DFT results

RaO [P63/mmc] by HSE06 => calculated electronic band gap 3.32 eV
monoclinic F5 Sr1 Y1 [C2/c], vacant F site, site 8f at 0.24 0.46 0.6 by r2SCAN with HSE06 band edges (remark: further charges may be stable) => donor level (+1/0) above E_v 7.41 eV, donor level (+1/0) below E_c 2.08 eV, acceptor level (0/−1) above E_v 8.28 eV, acceptor level (0/−1) below E_c 1.21 eV
trigonal Hf1 Se6 Zr2 [P-3m1] by r2SCAN+rVV10 => Hf RMS displacement per axis at 298 K 0.090 Å, Zr RMS displacement per axis at 298 K 0.093 Å, Se RMS displacement per axis at 298 K 0.084 Å
tetragonal O1 Se4 Sr5 [I4] by r2SCAN+rVV10 => E_form -2.41 eV atom⁻¹
Ba6SrZr(BO3)6 [R-3], Sr vacancy, in the growth that favours it most by r2SCAN with HSE06 band edges (remark: further charges may be stable) => formation energy (E_F = E_g/2) 1.16 eV
hexagonal As1 Pt1 Y1 [P6₃/mmc] by r2SCAN => free-carrier plasma energy without interband screening 3.02 eV, lowest of the three principal unscreened plasma energies 2.76 eV, lowest plasmon energy ħω_pl 14.44 eV, α_s (opaque sample) 53 %, visible light transmittance of a 10 nm film 31 %, width of the hyperbolic frequency range 0.00 eV
Sb₂S₃(100) (Pnma)/Ba₄As₂O(001) (I4/mmm) junction by r2SCAN+rVV10 => ideal work of separation 0.81 J/m², shortest interatomic distance across the interface 2.57 Å, interface dipole potential 1.25 eV
Ba3SeS2 [Immm], electrons by r2SCAN + SOC => thermopower at 300 K for a doping level of 1e+18 cm⁻³ -502 μV K⁻¹, thermopower at 300 K for a doping level of 1e+19 cm⁻³ -306 μV K⁻¹, thermopower at 300 K for a doping level of 1e+20 cm⁻³ -129 μV K⁻¹, thermopower at 300 K for a doping level of 1e+21 cm⁻³ -33 μV K⁻¹
tetragonal Cd5 O1 S4 [I-4] by DD-RSH-CAM with spin-orbit coupling => calculated difference between the lowest direct and fundamental band gaps (E_dir − E_g) in DD-RSH-CAM 0.00 eV
Tm6UO12 [R-3], interstitial Tm by r2SCAN with HSE06 band edges (remark: further charges may be stable; 4f levels left out) => triple donor level (+3/+2) above E_v 2.10 eV, triple donor level (+3/+2) below E_c 1.62 eV
Ta6CoGa2 [P-62m] by r2SCAN => average QTAIM atomic volume of Ta 16.4 Å³, average QTAIM atomic volume of Co 15.1 Å³, average QTAIM atomic volume of Ga 17.2 Å³
AuSn₄(001) (Ccce) on a TiS₂(0001) (P-3m1) substrate by r2SCAN+rVV10 with HSE06 band edges (remark: this method failed a lab check: a barrier's change between two metals on one substrate) => φ_Bn 0.26 eV, φ_Bp 0.35 eV
CaNiPdAl5 [Imm2] by r2SCAN => width of the hyperbolic frequency range 0.00 eV, interband ε_2 averaged over 800–2500 nm 36
Ba2ScO4 [I4/mmm] by r2SCAN => net spin moment 0.14 μB/atom
HfFe4Zn [F-43m] by r2SCAN => volume per atom 13.6 Å³/atom
AlPO4 [P42/mnm] by r2SCAN => mass density 1.87 g/cm^3, energy relative to competing phases 23 meV per atom, E_coh per atom 5.89 eV atom⁻¹ [measured: AlPO4 (berlinite, P3121): density = 2.62 g/cm³ (298 K)]
hexagonal Co1 Ru7 [P-6m2] by r2SCAN => ρλ along the worst axis 8.39 ×10⁻¹⁶ Ω m²
tetragonal Ag2 Ba1 Eu1 F2 S2 [P4mm], recoil-free γ-ray resonance absorption by europium-151 by r2SCAN => isomeric shift of Eu referred to EuF₃ -13.3 mm/s, Mössbauer quadrupole coupling of europium 8.82 mm/s, electric field gradient (EFG) V_zz at europium nuclei 7.02 ×10²¹ V/m², electric field gradient asymmetry η at the europium nucleus 0.00
cubic O6 Te1 W1 [Fm-3m] by r2SCAN => calculated direct band gap with SOC 2.27 eV
NaTl2TiBr6 [P-1] by r2SCAN+U+rVV10 => paramagnetic Curie–Weiss temperature -1.0 K
BaAsH [P21/m] by PBEsol+SOC => lowest optical phonon frequency at Γ (imaginary shown as negative) 49.16 1/cm
tetragonal Cu2 Pt1 Zn3 [P4/mmm] by PET-MAD-S 1.6 (machine-learned potential) => C44 91.28 GPa, Poisson's ratio (Voigt–Reuss–Hill average) 0.364, polycrystalline longitudinal sound velocity 4.012 km s⁻¹, polycrystalline shear wave velocity 1.853 km s⁻¹, Debye characteristic temperature from elastic data 263.8 K
tetragonal Ga1 Ge1 Ni6 [P4/mmm] by r2SCAN => small-sphere absorption in water over the 400–700 nm range 17 μm²/μm³, small-sphere absorption in water over the 700–1350 nm range 2.5 μm²/μm³
a-Al₀.₅₂Si₀.₃₅Hf₀.₁₃O₁.₇₄ by r2SCAN+rVV10 (remark: a learned potential made the glass) => ρ 3.71 g/cm^3